DFT results

We ran r2SCAN+U on cubic quadruple perovskite SrMn7O12 and found that its hull distance is 0.0 meV per atom, its D(EF) is 0.12 per eV per atom, its unrenormalized Sommerfeld coefficient γ0 is 5.8 mJ/(mol K²) and its ρ_calc is 5.39 g/cm³.
We ran r2SCAN meta-GGA on C1 Eu2 O7 V1 (P-1) and found that its hull distance is 0.0 meV per atom, its energy of cohesion is 6.11 eV atom⁻¹, its D(EF) is 0.93 per eV per atom, its unrenormalized Sommerfeld coefficient γ0 is 24.2 mJ/(mol K²) and its ρ_calc is 5.62 g/cm³.
When Ir2 Rh1 Sn4 (C2/m) is calculated with r2SCAN meta-GGA, the hull distance is 59 meV per atom, the energy of cohesion is 4.96 eV atom⁻¹, the D(EF) is 0.38 per eV per atom, the unrenormalized Sommerfeld coefficient γ0 is 6.30 mJ/(mol K²), the ρ_calc is 10.77 g/cm³ and the energy of formation including the spin-orbit interaction is -0.267 eV atom⁻¹.
When Bi2 Pd1 Ti6 (P-62m) is calculated with r2SCAN meta-GGA, the hull distance is 82 meV per atom, the energy of cohesion is 4.32 eV atom⁻¹, the D(EF) is 0.66 per eV per atom, the unrenormalized Sommerfeld coefficient γ0 is 13.95 mJ/(mol K²), the ρ_calc is 7.88 g/cm³ and the energy of formation including the spin-orbit interaction is -0.212 eV atom⁻¹.
We ran r2SCAN meta-GGA on Au1 Pd1 Ti1 Zn1 (F-43m) and found that its hull distance is 56 meV per atom, its energy of cohesion is 3.90 eV atom⁻¹, its D(EF) is 0.74 per eV per atom, its unrenormalized Sommerfeld coefficient γ0 is 6.96 mJ/(mol K²), its ρ_calc is 11.19 g/cm³ and its energy of formation including the spin-orbit interaction is -0.498 eV atom⁻¹.
When Cr1 O4 Zn2 (Imma) is calculated with r2SCAN+U, the hull distance is 64 meV per atom, the D(EF) is 0.17 per eV per atom, the unrenormalized Sommerfeld coefficient γ0 is 2.80 mJ/(mol K²) and the ρ_calc is 5.63 g/cm³.
When Ce1 Na3 Te6 Zr2 (C2/m) is calculated with r2SCAN+rVV10, the hull distance is 41 meV per atom, the energy of cohesion is 4.12 eV atom⁻¹, the D(EF) is 0.38 per eV per atom, the unrenormalized Sommerfeld coefficient γ0 is 10.8 mJ/(mol K²), the ρ_calc is 5.39 g/cm³ and the energy of formation including the spin-orbit interaction is -1.215 eV atom⁻¹.
We ran r2SCAN meta-GGA on Al3 Er3 Ge2 Ni1 (P-62m) and found that its hull distance is 0.0 meV per atom, its D(EF) is 0.42 per eV per atom, its unrenormalized Sommerfeld coefficient γ0 is 8.82 mJ/(mol K²) and its ρ_calc is 7.78 g/cm³.
We ran r2SCAN meta-GGA on Cu1 Hf1 Ni1 Zn1 (F-43m) and found that its hull distance is 53 meV per atom, its energy of cohesion is 4.39 eV atom⁻¹, its D(EF) is 0.63 per eV per atom, its unrenormalized Sommerfeld coefficient γ0 is 5.92 mJ/(mol K²), its ρ_calc is 10.88 g/cm³ and its energy of formation including the spin-orbit interaction is -0.296 eV atom⁻¹.
We ran r2SCAN meta-GGA on Ag1 Al2 Pd8 (Immm) and found that its hull distance is 47 meV per atom, its energy of cohesion is 4.34 eV atom⁻¹, its D(EF) is 0.42 per eV per atom, its unrenormalized Sommerfeld coefficient γ0 is 10.8 mJ/(mol K²) and its ρ_calc is 10.07 g/cm³.
We ran r2SCAN meta-GGA on MgZrRuPt (F-43m) and found that its hull distance is 52 meV per atom, its energy of cohesion is 5.61 eV atom⁻¹, its D(EF) is 0.13 per eV per atom, its unrenormalized Sommerfeld coefficient γ0 is 1.28 mJ/(mol K²), its ρ_calc is 10.38 g/cm³ and its energy of formation including the spin-orbit interaction is -0.755 eV atom⁻¹.
When Ce6 Ni6 P17 (I-43m) is calculated with r2SCAN meta-GGA, the hull distance is 3 meV per atom, the energy of cohesion is 4.76 eV atom⁻¹, the D(EF) is 0.42 per eV per atom, the unrenormalized Sommerfeld coefficient γ0 is 28.4 mJ/(mol K²) and the ρ_calc is 5.54 g/cm³.
When La6 Sb5 Te1 (C2/m) is calculated with r2SCAN+rVV10, the hull distance is 0.0 meV per atom, the energy of cohesion is 5.10 eV atom⁻¹, the D(EF) is 0.23 per eV per atom, the unrenormalized Sommerfeld coefficient γ0 is 6.6 mJ/(mol K²), the ρ_calc is 6.27 g/cm³ and the energy of formation including the spin-orbit interaction is -1.612 eV atom⁻¹.
When Ga1 Ir2 Nb1 (I4/mmm) is calculated with r2SCAN meta-GGA, the hull distance is 21 meV per atom, the energy of cohesion is 6.50 eV atom⁻¹, the D(EF) is 0.23 per eV per atom, the unrenormalized Sommerfeld coefficient γ0 is 2.20 mJ/(mol K²), the ρ_calc is 15.12 g/cm³ and the energy of formation including the spin-orbit interaction is -0.602 eV atom⁻¹.
When La5Ir2Pt (Cmcm) is calculated with r2SCAN meta-GGA, the hull distance is 71 meV per atom, the energy of cohesion is 5.71 eV atom⁻¹, the D(EF) is 0.64 per eV per atom, the unrenormalized Sommerfeld coefficient γ0 is 12.00 mJ/(mol K²), the ρ_calc is 7.69 g/cm³ and the energy of formation including the spin-orbit interaction is -0.728 eV atom⁻¹.
We ran r2SCAN meta-GGA on C2 Nb2 Ta1 (R-3m) and found that its hull distance is 30 meV per atom, its energy of cohesion is 7.86 eV atom⁻¹, its D(EF) is 0.32 per eV per atom, its unrenormalized Sommerfeld coefficient γ0 is 3.75 mJ/(mol K²), its ρ_calc is 10.07 g/cm³ and its energy of formation including the spin-orbit interaction is -0.651 eV atom⁻¹.
We ran r2SCAN meta-GGA on Ga1 Mn2 Mo1 N1 (P4/mmm) and found that its hull distance is 19 meV per atom, its energy of cohesion is 4.32 eV atom⁻¹, its D(EF) is 0.31 per eV per atom, its unrenormalized Sommerfeld coefficient γ0 is 3.60 mJ/(mol K²) and its ρ_calc is 7.59 g/cm³.
When Co3InSnS2 (R-3m) is calculated with r2SCAN meta-GGA, the hull distance is 62 meV per atom, the energy of cohesion is 3.98 eV atom⁻¹, the D(EF) is 0.14 per eV per atom, the unrenormalized Sommerfeld coefficient γ0 is 2.24 mJ/(mol K²), the ρ_calc is 7.30 g/cm³ and the energy of formation including the spin-orbit interaction is -0.300 eV atom⁻¹.
When Ag1 F12 Rh2 (P-1) is calculated with r2SCAN+rVV10, the hull distance is 0.0 meV per atom, the energy of cohesion is 3.23 eV atom⁻¹, the D(EF) is 0.17 per eV per atom, the unrenormalized Sommerfeld coefficient γ0 is 6.0 mJ/(mol K²) and the ρ_calc is 4.58 g/cm³.
When Sr8Ca (I4/mmm) is calculated with r2SCAN meta-GGA, the hull distance is 10 meV per atom, the energy of cohesion is 1.82 eV atom⁻¹, the D(EF) is 0.74 per eV per atom, the unrenormalized Sommerfeld coefficient γ0 is 15.57 mJ/(mol K²) and the ρ_calc is 2.47 g/cm³.
When Au1 La1 Si1 (P-6m2) is calculated with r2SCAN meta-GGA, the hull distance is 13 meV per atom, the energy of cohesion is 4.93 eV atom⁻¹, the D(EF) is 0.72 per eV per atom, the unrenormalized Sommerfeld coefficient γ0 is 5.10 mJ/(mol K²), the ρ_calc is 8.59 g/cm³ and the energy of formation including the spin-orbit interaction is -0.959 eV atom⁻¹.
When GdNiGa4 (Cmcm) is calculated with r2SCAN meta-GGA, the hull distance is 11 meV per atom, the energy of cohesion is 3.89 eV atom⁻¹, the D(EF) is 0.31 per eV per atom, the unrenormalized Sommerfeld coefficient γ0 is 4.32 mJ/(mol K²) and the ρ_calc is 8.06 g/cm³.
When La4PtGa12 (Im-3m) is calculated with r2SCAN meta-GGA, the hull distance is 101 meV per atom, the energy of cohesion is 3.92 eV atom⁻¹, the D(EF) is 0.25 per eV per atom, the unrenormalized Sommerfeld coefficient γ0 is 9.9 mJ/(mol K²), the ρ_calc is 7.52 g/cm³ and the energy of formation including the spin-orbit interaction is -0.655 eV atom⁻¹.
When Au1 Sn1 U1 (P6_3/mmc) is calculated with r2SCAN meta-GGA, the hull distance is 0.0 meV per atom, the energy of cohesion is 4.47 eV atom⁻¹, the D(EF) is 0.34 per eV per atom, the unrenormalized Sommerfeld coefficient γ0 is 2.43 mJ/(mol K²), the ρ_calc is 12.46 g/cm³ and the energy of formation including the spin-orbit interaction is -0.409 eV atom⁻¹.
We ran r2SCAN meta-GGA on ZrIrPtZn (I-4m2) and found that its hull distance is 0.0 meV per atom, its energy of cohesion is 5.85 eV atom⁻¹, its D(EF) is 0.29 per eV per atom, its unrenormalized Sommerfeld coefficient γ0 is 2.72 mJ/(mol K²), its ρ_calc is 14.21 g/cm³ and its energy of formation including the spin-orbit interaction is -0.840 eV atom⁻¹.
When Y3Ir2Ga7 (Cmmm) is calculated with r2SCAN meta-GGA, the hull distance is 47 meV per atom, the energy of cohesion is 4.63 eV atom⁻¹, the D(EF) is 0.43 per eV per atom, the unrenormalized Sommerfeld coefficient γ0 is 12.2 mJ/(mol K²), the ρ_calc is 8.16 g/cm³ and the energy of formation including the spin-orbit interaction is -0.754 eV atom⁻¹.
When Ga4 Ir1 Pd3 Y2 (P-4m2) is calculated with r2SCAN meta-GGA, the hull distance is 28 meV per atom, the energy of cohesion is 4.73 eV atom⁻¹, the D(EF) is 0.56 per eV per atom, the unrenormalized Sommerfeld coefficient γ0 is 13.2 mJ/(mol K²), the ρ_calc is 8.86 g/cm³ and the energy of formation including the spin-orbit interaction is -0.827 eV atom⁻¹.
When Sc2RhPdAl4 (Amm2) is calculated with r2SCAN meta-GGA, the hull distance is 36 meV per atom, the energy of cohesion is 4.83 eV atom⁻¹, the D(EF) is 0.57 per eV per atom, the unrenormalized Sommerfeld coefficient γ0 is 10.64 mJ/(mol K²) and the ρ_calc is 4.93 g/cm³.
When Gd2Mn3Cu9P7 (P-6) is calculated with r2SCAN meta-GGA, the hull distance is 0.0 meV per atom, the energy of cohesion is 4.21 eV atom⁻¹, the D(EF) is 0.08 per eV per atom, the unrenormalized Sommerfeld coefficient γ0 is 4.2 mJ/(mol K²) and the ρ_calc is 7.05 g/cm³.
We ran r2SCAN meta-GGA on Ag5Al2 (P-1) and found that its hull distance is 26 meV per atom, its energy of cohesion is 3.11 eV atom⁻¹, its D(EF) is 0.25 per eV per atom, its unrenormalized Sommerfeld coefficient γ0 is 4.13 mJ/(mol K²) and its ρ_calc is 8.48 g/cm³.
When La4PdSn (P21/m) is calculated with r2SCAN meta-GGA, the hull distance is 72 meV per atom, the energy of cohesion is 4.44 eV atom⁻¹, the D(EF) is 1.04 per eV per atom, the unrenormalized Sommerfeld coefficient γ0 is 14.76 mJ/(mol K²), the ρ_calc is 7.04 g/cm³ and the energy of formation including the spin-orbit interaction is -0.594 eV atom⁻¹.
We ran r2SCAN meta-GGA on TiAl28 (I-43m) and found that its hull distance is 90 meV per atom, its energy of cohesion is 3.60 eV atom⁻¹, its D(EF) is 0.49 per eV per atom, its unrenormalized Sommerfeld coefficient γ0 is 33.6 mJ/(mol K²) and its ρ_calc is 2.83 g/cm³.